First-principles data

[r²SCAN] Y2AuGa7 (P4mm): energy above hull = 42 meV/atom, cohesive energy = 3.66 eV/atom, states at Fermi level = 0.20 per eV per atom, unenhanced Sommerfeld coefficient = 4.7 mJ/(mol K²), density = 7.48 g/cm³, formation energy with spin-orbit coupling = -0.512 eV/atom
[r²SCAN] Y6As5P (C2/m): energy above hull = 2 meV/atom, cohesive energy = 5.36 eV/atom, states at Fermi level = 0.08 per eV per atom, unenhanced Sommerfeld coefficient = 2.2 mJ/(mol K²), density = 5.32 g/cm³